Calculated properties

Within AMSET without the carriers' screening of phonons (r2SCAN's bands fitted to HSE06's, with spin-orbit coupling), wurtsalt ZnZrN2 (P3m1) is found to have a relative contribution of polar optical phonons to hole scattering in the pure crystal at 600 K of 96 %, an AMSET p-type PF_best/PF_worst at 600 K and the optimal doping for the best axis of 2.3, a maximum p-type power factor along the best axis at 600 K from AMSET of 11.7 μW/(cm K²), a p-type conductivity at p = 10¹⁹ cm⁻³ and 600 K (AMSET) of 30 S/cm and an AMSET carrier mobility at a p-type doping level of 10¹⁹ cm⁻³ and T = 600 K of 19 cm2/V·s.
Within AMSET without the carriers' screening of phonons (r2SCAN's bands fitted to HSE06's, with spin-orbit coupling), chalcopyrite BeGeP₂ is found to have a relative contribution of polar optical phonons to hole scattering in the pure crystal at 600 K of 82 %, an AMSET p-type PF_best/PF_worst at 600 K and the optimal doping for the best axis of 1.0, a maximum p-type power factor along the best axis at 600 K from AMSET of 62.7 μW/(cm K²), a p-type conductivity at p = 10¹⁹ cm⁻³ and 600 K (AMSET) of 120 S/cm and an AMSET carrier mobility at a p-type doping level of 10¹⁹ cm⁻³ and T = 600 K of 75 cm2/V·s.